Ag1 Se2 Zr1 (P-3m1) / r²SCAN+D3(BJ) / unit cell volume 84.98 Å³ / number of formula units Z 1